Simulation summary

CoSiZr in Pnma, no. 62, neutral Si-site vacancy (VSi), Si-rich by r2SCAN meta-GGA => formation energy before relaxation 4.38 eV, change in total magnetic moment -1.5 μ_B
β-indium monoselenide in P63/mmc, no. 194 by a model fitted to full electron-phonon transport (PBEsol, on bands fitted to HSE06's) => n-type PF_max (averaged over directions, model fitted to full electron-phonon matrix elements) 8.6 μW/(cm K²)
Bi2Po2S in R-3m, no. 166, two-dimensional crystal, 1 layer by r2SCAN+D3(BJ) => energy of cleavage 0.36 J m⁻²
Cl8RbTlV2 in R-3, no. 148 by r2SCAN+U+rVV10 => μ0M 0.13 T
LaPdCu in P-6m2, (10-11) surface, ending in Cu over La by r2SCAN meta-GGA => work function Φ 3.21 eV
CaCo2Si2 in I4/mmm, no. 139 by r2SCAN meta-GGA => C11 256 GPa, C12 80.4 GPa, C13 65.3 GPa, C33 169 GPa, C44 95.1 GPa, C66 115 GPa
CuGaIrMg in F-43m, no. 216 by r2SCAN meta-GGA => optical dielectric constant (real part, 633 nm) -8.4, absorptive part ε2 of the complex permittivity for 633 nm light 8.9
RaAg6Se4 in I4/mmm by r2SCAN meta-GGA => optical reflectivity R at 450 nm 27 %, optical reflectivity R at 550 nm 31 %, optical reflectivity R at 633 nm 31 %, optical reflectivity R at 650 nm 31 %
Ni2Pt4TaV in C222, no. 21 by GGA-PBEsol => magnetic moment per atom 0.05 μB per atom
Y3Ir2AuZn3 in P-62m by r2SCAN meta-GGA => unscreened free-electron (Drude) plasma energy 3.52 eV, lowest principal unscreened plasma frequency 2.84 eV, lowest plasmon frequency 12.93 eV, −ε1/ε2 at 633 nm 0.42, αs (opaque sample) 38 %, T_lum (film thickness 10 nm) 28 %
FeNa3O8Tl3 in C2/m, no. 12 by HSE06 hybrid DFT => calculated minimum direct band gap 1.99 eV, calculated band-gap energy (incl. SOC) 2.00 eV
Co7Ir2Ni in P3m1, no. 156, at 20 GPa by r2SCAN-L => magnetic moment per atom 1.26 μB per atom